Simulation summary

Formula, Space group, Functional, Remark, Result
Ir2SrB2, "Fddd, No. 70", r2SCAN + spin-orbit coupling, "The undoped crystal's own electrons and holes change the coefficient by 10 μV/K or more up to 10²¹ per cm³ at 300 K, up to 10²¹ at 600 K and up to 10²¹ at 900 K, and the second set's often at heavier doping and lower temperature too. Those values hang on the overlap, and on giving electrons and holes the same relaxation time. r2SCAN can close a real gap. HSE06 gives these bands no gap", intrinsic c-axis conductivity per unit relaxation time (σc/τ) at T = 300 K 60 ×10¹⁸ per Ω m s; intrinsic c-axis conductivity per unit relaxation time (σc/τ) at T = 600 K 66 ×10¹⁸ per Ω m s; intrinsic c-axis conductivity per unit relaxation time (σc/τ) at T = 900 K 74 ×10¹⁸ per Ω m s
Ba2Te3, "P-1, No. 2", r2SCAN + spin-orbit coupling, "The undoped crystal's own electrons and holes change the coefficient by 10 μV/K or more up to 10¹⁸ per cm³ at 900 K, and the second set's often at heavier doping and lower temperature too. Those values hang on the gap, and on giving electrons and holes the same relaxation time. r2SCAN usually makes a gap too narrow. HSE06 gives these bands a gap of 1.41 eV", relaxation-time-normalized electrical conductivity of the undoped crystal along its most conductive axis at 600 K 0.0016 ×10¹⁸ per Ω m s; relaxation-time-normalized electrical conductivity of the undoped crystal along its most conductive axis at 900 K 0.090 ×10¹⁸ per Ω m s; second-largest principal value of intrinsic σ/τ at 600 K 0.00028 ×10¹⁸ per Ω m s; second-largest principal value of intrinsic σ/τ at 900 K 0.013 ×10¹⁸ per Ω m s; lowest principal conductivity over scattering time at 600 K without doping 0.00012 ×10¹⁸ per Ω m s; lowest principal conductivity over scattering time at 900 K without doping 0.0070 ×10¹⁸ per Ω m s
Cd2HgMgSe4, "I-42m, No. 121", r2SCAN + spin-orbit coupling, "The undoped crystal's own electrons and holes change the coefficient by 10 μV/K or more up to 10¹⁸ per cm³ at 900 K, and the second set's often at heavier doping and lower temperature too. Those values hang on the gap, and on giving electrons and holes the same relaxation time. r2SCAN usually makes a gap too narrow. HSE06 gives these bands a gap of 1.50 eV", ratio of a-axis electrical conductivity to relaxation time at 600 K without doping 0.00015 ×10¹⁸ per Ω m s; ratio of a-axis electrical conductivity to relaxation time at 900 K without doping 0.0088 ×10¹⁸ per Ω m s; intrinsic c-axis conductivity per unit relaxation time (σc/τ) at T = 600 K 0.00015 ×10¹⁸ per Ω m s; intrinsic c-axis conductivity per unit relaxation time (σc/τ) at T = 900 K 0.0086 ×10¹⁸ per Ω m s
AlInCu2Se2S2, "P1, No. 1", r2SCAN + spin-orbit coupling, "The undoped crystal's own electrons and holes change the coefficient by 10 μV/K or more up to 10¹⁸ per cm³ at 900 K, and the second set's often at heavier doping and lower temperature too. Those values hang on the gap, and on giving electrons and holes the same relaxation time. r2SCAN usually makes a gap too narrow. HSE06 gives these bands a gap of 1.71 eV", relaxation-time-normalized electrical conductivity of the undoped crystal along its most conductive axis at 600 K 0.00089 ×10¹⁸ per Ω m s; relaxation-time-normalized electrical conductivity of the undoped crystal along its most conductive axis at 900 K 0.033 ×10¹⁸ per Ω m s; second-largest principal value of intrinsic σ/τ at 600 K 0.00082 ×10¹⁸ per Ω m s; second-largest principal value of intrinsic σ/τ at 900 K 0.031 ×10¹⁸ per Ω m s; lowest principal conductivity over scattering time at 600 K without doping 0.00071 ×10¹⁸ per Ω m s; lowest principal conductivity over scattering time at 900 K without doping 0.027 ×10¹⁸ per Ω m s
MgSrBaSb2, "Cmc21, No. 36", r2SCAN + spin-orbit coupling, "The undoped crystal's own electrons and holes change the coefficient by 10 μV/K or more up to 10¹⁸ per cm³ at 900 K, and the second set's often at heavier doping and lower temperature too. Those values hang on the gap, and on giving electrons and holes the same relaxation time. r2SCAN usually makes a gap too narrow. HSE06 gives these bands a gap of 0.86 eV", electrical conductivity per relaxation time σ/τ of the undoped material at 600 K 0.0028 ×10¹⁸ per Ω m s; electrical conductivity per relaxation time σ/τ of the undoped material at 900 K 0.055 ×10¹⁸ per Ω m s
Sb2OTe2, C2/m, r2SCAN + spin-orbit coupling, "The undoped crystal's own electrons and holes change the coefficient by 10 μV/K or more up to 10¹⁹ per cm³ at 300 K, up to 10²⁰ at 600 K and up to 10²⁰ at 900 K, and the second set's often at heavier doping and lower temperature too. Those values, of which some even have their sign reversed, hang on the gap, and on giving electrons and holes the same relaxation time. r2SCAN usually makes a gap too narrow. HSE06 gives these bands a gap of 0.35 eV", lowest principal conductivity over scattering time at 300 K without doping 0.11 ×10¹⁸ per Ω m s; lowest principal conductivity over scattering time at 600 K without doping 1.4 ×10¹⁸ per Ω m s; lowest principal conductivity over scattering time at 900 K without doping 3.9 ×10¹⁸ per Ω m s
Ga4GeSb2Se, I-42m, HSE06 + spin-orbit coupling, -, electrical conductivity per relaxation time σ/τ of the undoped material at 300 K 1e-05 ×10¹⁸ per Ω m s; electrical conductivity per relaxation time σ/τ of the undoped material at 600 K 0.011 ×10¹⁸ per Ω m s; electrical conductivity per relaxation time σ/τ of the undoped material at 900 K 0.16 ×10¹⁸ per Ω m s
ErB2C2, "P4/mbm, No. 127", HSE06, -, electrical conductivity per relaxation time σ/τ of the undoped material at 300 K 640 ×10¹⁸ per Ω m s; electrical conductivity per relaxation time σ/τ of the undoped material at 600 K 630 ×10¹⁸ per Ω m s; electrical conductivity per relaxation time σ/τ of the undoped material at 900 K 630 ×10¹⁸ per Ω m s